Computed values

r²SCAN shifted to the HSE06 gap gives PbMoO3(SeO3) (P-1) a refractive index in the long-wavelength limit of 2.20, an optical dielectric constant of 4.85, a refractive index at 589 nm of 2.30, a birefringence in the long-wavelength limit of 0.129, a birefringence Δn at 589 nm of 0.156 and an Abbe number Vd of 16.